First-principles data

Within DFT (LDA), Cs₂Sn₂O₃ (Pmmn) is found to have a M_tot per f.u. of 0.00 Bohr magnetons.
TlCuBr₅ (C2/c) was studied in r2SCAN+rVV10, where its M_tot per f.u. equals 0.00 Bohr magnetons.
Sc₁₁Co₄In₉ (Cmmm) was studied in DFT-r2SCAN, where its M_tot per f.u. equals 0.00 Bohr magnetons.
Cs3Te2OF10 (I4/mmm) was studied in DFT-r2SCAN, where its M_tot per f.u. equals 0.00 Bohr magnetons.
KFeCl₃ (C2/m) was studied in r2SCAN+U+rVV10, where its M_tot per f.u. equals 0.00 Bohr magnetons.
FeRhAl₂ (P4/mmm) was studied in DFT-PBEsol, where its M_tot per f.u. equals 0.36 Bohr magnetons.
ZnMn₄S₅ (I4̄) was studied in r2SCAN+rVV10, where its M_tot per f.u. equals 0.00 Bohr magnetons.
Bi₂SeS₂ (R3̄m) was studied in HSE06+D3, where its M_tot per f.u. equals 0.00 Bohr magnetons.
Within r2SCAN+rVV10, Na₂Sn₃GeAs₄ (R3m) is found to have a M_tot per f.u. of 0.00 Bohr magnetons.
Bi2SnS5 (Pmn21) was studied in r2SCAN+rVV10, where its M_tot per f.u. equals 0.00 Bohr magnetons.
inverse Heusler Mn₂CoSi was studied in DFT-PBEsol, where its M_tot per f.u. equals 3.00 Bohr magnetons.
Within DFT-r2SCAN, Co₇Zn (P6̄m2) is found to have a M_tot per f.u. of 12.23 Bohr magnetons.
Within DFT-r2SCAN, ThB₆ (Pm3̄m) is found to have a M_tot per f.u. of 0.00 Bohr magnetons.
Cr3Ni6Rh2 (P-1) was studied in DFT-r2SCAN, where its M_tot per f.u. equals 0.00 Bohr magnetons.
Sc2NiB2 (P-6m2) was studied in DFT-r2SCAN, where its M_tot per f.u. equals 0.00 Bohr magnetons.
Within DFT-HSE06, Sm2MnTcO6 (P21/c) (remark: 4f moments left out) is found to have a M_tot per f.u. of 2.0 Bohr magnetons.